Q: What does DFT-r2SCAN give for SrIrIn4 (space group No. 51)?
A: The cell volume V (Z = 2) is 290.6 Å³.

Q: What does DFT-PBEsol give for TiRuO3 (space group R3c)?
A: The cell volume V (hexagonal axes, Z = 6) is 300.0 Å³.

Task: estimate the MACE-MPA-0 (machine-learned potential) result for Zr2As (space group No. 129).
Answer: cell volume V (6 atoms) 115.6 Å³

Task: estimate the SevenNet-0 (machine-learned potential) result for TaNi7 (space group Fm-3m).
Answer: cell volume V (32 atoms) 373.0 Å³ and volume per atom 11.66 Å³

Q: What does DFT-r2SCAN give for Al2NP (space group No. 26)?
A: The cell volume V is 117.6 Å³ and the number of atoms in the cell is 8.

Q: What does r²SCAN+U give for Sr2GdCu2NbO8 (space group No. 140)?
A: The cell volume V is 696.6 Å³, the number of atoms in the cell is 56 and the volume per atom is 12.44 Å³.

Q: What does DFT-PBEsol give for Rb2VBr5 (space group No. 107)?
A: The cell volume V (16 atoms) is 558.9 Å³.

Q: What does BLYP give for rock-salt CaTe (space group Fm-3m)?
A: The cell volume V (8 atoms) is 274.2 Å³.

Task: estimate the SevenNet-0 (machine-learned potential) result for Gd2Zn17 (space group No. 166).
Answer: cell volume V (hexagonal axes) 927.6 Å³ and number of formula units Z 3

Task: estimate the DFT-PBEsol result for Zn2Hg3Te5 (space group I-4m2).
Answer: cell volume V (20 atoms) 634.5 Å³ and volume per atom 31.72 Å³

Task: estimate the MACE-MPA-0 (machine-learned potential) result for Ca3NSb (space group Pm-3m).
Answer: cell volume V (Z = 1) 115.4 Å³

Task: estimate the r²SCAN+rVV10 result for ZrW2O8 (zirconium tungstate) (space group No. 164) (remark: doubtful: it relaxed to a cell whose proportions differ from the given one's by over 8%).
Answer: cell volume V (11 atoms) 166.6 Å³

Task: estimate the r²SCAN+rVV10 result for K3Au3Sb2 (space group No. 166).
Answer: cell volume V (hexagonal axes) 706.6 Å³, number of formula units Z 3 and volume per atom 29.44 Å³

Task: estimate the r²SCAN+rVV10 result for MgCoNi (space group No. 38).
Answer: cell volume V 309.6 Å³ and number of atoms in the cell 24

Q: What does SevenNet-l3i5 (machine-learned potential) give for AlHfZrNbO8 (space group No. 82)?
A: The cell volume V is 261.5 Å³, the number of atoms in the cell is 24 and the volume per atom is 10.89 Å³.

Q: What does DFT-PBEsol give for Pb3P4 (space group No. 215)?
A: The cell volume V is 179.2 Å³, the number of atoms in the cell is 7 and the volume per atom is 25.59 Å³.

Q: What does DFT-HSE06 give for Ag7Zn(P2O7)4 (space group No. 5)?
A: The cell volume V (Z = 2) is 1109 Å³ and the volume per atom is 12.60 Å³.

Q: What does PET-OMat-S (machine-learned potential) give for MnSnF6 (space group No. 2)?
A: The cell volume V (8 atoms) is 128.6 Å³.

Task: estimate the DFT-PBEsol result for Li2PdCu9 (space group No. 164).
Answer: cell volume V (Z = 1) 140.8 Å³

Q: What does DFT-r2SCAN give for LaPdGa (space group No. 187)?
A: The cell volume V is 69.11 Å³ and the number of formula units Z is 1.

Task: estimate the DFT-PBEsol result for CaCdZn2Te4 (space group No. 160).
Answer: cell volume V (hexagonal axes, Z = 3) 784.9 Å³

Q: What does DFT-r2SCAN give for CaNiN (calcium nickel nitride) (space group No. 131)?
A: The cell volume V is 87.48 Å³, the number of formula units Z is 2 and the volume per atom is 14.58 Å³.

Q: What does PET-MAD-S 1.6 (machine-learned potential) give for Nb2AlW12 (space group I4/m)?
A: The cell volume V (Z = 2) is 484.4 Å³ and the volume per atom is 16.15 Å³.

Q: What does PET-OMAD-S+D3(BJ) (machine-learned potential) give for ZnIn2Se4 (space group Fmm2)?
A: The cell volume V is 709.4 Å³ and the number of atoms in the cell is 28.